With DFT (LDA), we obtain for orthorhombic RuW2MoCN (Imm2, no. 44) (remark: doubtful: it includes the strain energy of another functional's geometry) an enthalpy of mixing ΔH_mix from the Imm2 end members Mo3RuCN and W3RuCN of -7.935 meV/atom.